Calculated properties

At the r2SCAN level, Li2Ag11Te2 (P-3) shows a magnetic moment of 0.00 μB per formula unit.
According to r2SCAN, CrPt6Sb (No. 123) has a magnetic moment of 4.00 μB per formula unit.